{"compound": "SrIBr2", "space_group": "C2/m", "method": "r2SCAN+rVV10", "main component Vzz of the EFG tensor at Sr [×10²¹ V/m²]": 1.40, "EFG asymmetry (Sr)": 0.25, "magnitude of e²qQ/h at the Sr site [MHz]": 10.3, "highest Sr NQR frequency [MHz]": 1.71, "main component Vzz of the EFG tensor at I [×10²¹ V/m²]": 133, "EFG asymmetry (I)": 0.11}
{"compound": "Co1 Mo1 O6 Te1", "space_group": "#18", "method": "GW (G₀W₀@r2SCAN)", "theoretical minimum vertical gap between the valence and conduction bands [eV]": 3.14, "theoretical band-gap energy (incl. SOC) [eV]": 3.08, "QP weight at the VBM": 0.67, "QP renormalization factor Z_CBM": 0.76}
{"compound": "Mg1 Pt6 Ta1", "space_group": "#123", "method": "r²SCAN", "ρ × λ (worst axis) [×10⁻¹⁶ Ω m²]": 20.1}
{"compound": "NbP(001)/Bi₂TeO₆(010) stack", "method": "r2SCAN+rVV10", "shortest interatomic distance across the interface [Å]": 1.97}
{"compound": "Mg1 O3 Pt1", "space_group": "#161", "method": "r2SCAN with spin–orbit coupling", "remark": "The undoped crystal's own electrons and holes change the coefficient by 10 μV/K or more up to 10¹⁸ per cm³ at 900 K, and the second set's often at heavier doping and lower temperature too. Those values hang on the gap, and on giving electrons and holes the same relaxation time. r2SCAN usually makes a gap too narrow. HSE06 gives these bands a gap of 2.71 eV", "Seebeck coefficient S (undoped, DOS scattering, 900 K) [μV/K]": -452}
{"compound": "ilmenite-type NiMnO₃", "system": "temperature: 300 K", "method": "r2SCAN+U", "lattice thermal conductivity (κl) along [100] [W/(m·K)]": 26, "κL,b [W/(m·K)]": 26, "κph ∥ c [W/(m·K)]": 23}
{"compound": "Cl3 In1 Pb1", "space_group": "#148", "method": "r2SCAN+rVV10", "VB1–VB2 splitting [eV]": 0.85}
{"compound": "Cr2Pd6Au", "space_group": "Fmmm", "method": "r2SCAN with spin–orbit coupling", "orbital moment μL of Au for b-axis magnetisation [μ_B]": 0.004, "orbital magnetic moment of gold with spins along c [μ_B]": 0.004}
{"compound": "BiPdTeO6", "space_group": "P-31c", "method": "r2SCAN and HSE06", "static dielectric constant": 22.3}
{"compound": "Rb2BaTa2O7", "space_group": "I4/mmm", "method": "r²SCAN", "energy above the convex hull [meV/atom]": 0.0, "crystal binding energy relative to isolated atoms [eV atom⁻¹]": 6.25, "crystallographic density Dx [g/cm³]": 7.03, "DFT+SOC formation energy [eV atom⁻¹]": -2.967}
{"compound": "Mn(SO4)2", "space_group": "R3", "method": "r2SCAN+U", "modulus of elasticity in shear [GPa]": 32.6, "elastic modulus [GPa]": 81.3, "lateral contraction ratio ν": 0.25, "crystallographic density Dx [g/cm³]": 3.03, "bulk modulus [GPa]": 53.2, "Ranganathan–Ostoja-Starzewski anisotropy index": 0.38}
{"compound": "CaAg2S2", "space_group": "P-3m1", "method": "r2SCAN with spin–orbit coupling", "spin splitting of the valence band [meV]": 0.00, "spin-splitting parameter α of the valence band [eV Å]": 0.00, "spin splitting of the conduction band [meV]": 0.00, "SOC-induced spin-splitting parameter α (conduction band) [eV Å]": 0.00}
{"compound": "amorphous Al75La25 oxynitride with 11% N", "method": "r2SCAN+rVV10", "remark": "a learned potential made the glass", "dens. [g/cm³]": 4.179, "Young's modulus E [GPa]": 125.942, "⟨CN_cation⟩": 4.963, "bond length averaged over all bonds [Å]": 2.061, "E_form [eV atom⁻¹]": -3.146}
{"compound": "3C-carborundum", "system": "substitutional Cu impurity at the C site (CuC)", "method": "HSE", "remark": "further charges may be stable", "ZPL (h⁺ capture at q = +2) [eV]": 1.17, "relaxation energy for hole capture in charge state +2 [eV]": 0.72, "avg. phonon energy (h⁺ capture at q = +2) [meV]": 52, "ΔEb (classical, nonradiative hole capture, q = +2) [eV]": 0.07}
{"compound": "Sb8Te9", "space_group": "R-3m", "method": "HSE06 with spin–orbit coupling", "Sa (undoped, 300 K) [μV/K]": 42, "Sa (undoped, 600 K) [μV/K]": 1, "Sa (undoped, 900 K) [μV/K]": -17}
{"compound": "Ge3 P2 Se3(112̄0) surface", "space_group": "#160", "method": "r2SCAN+D4", "surface ionization potential (IP) [eV]": 4.88}